Task: estimate the PBEsol+DMFT result for Cr2AlN (space group P63/mmc).
Answer: largest long-lived d-shell local moment in the paramagnetic state 1.804 μ_B and maximum instantaneous local moment of a d shell 2.608 μ_B